First-principles data

GaP grown at 900 °C (anion share 0.5) with Be at a doping level of 10^17 cm⁻³ was studied in r2SCAN (remark: in holes, at the solubility limit), where its log10 doping limit (cm⁻³) equals 20.13. Cr₆ZnSi (#200) was studied in DFT (r2SCAN), where its E_form equals 0.05 eV per atom. Within DFT (PBEsol), RhCu2 (P-3m1) is found to have a density of 10.40 g/cm^3 and a N(EF) of 0.88 per eV per atom. RuOF₂ (#6) was studied in r2SCAN+rVV10, where its maximum magnetic moment on an individual atom equals 0.94 μ_B, its saturation magnetization equals 0.00 T and its energy change from FM to the most stable non-FM ordering equals -154 meV per magnetic atom.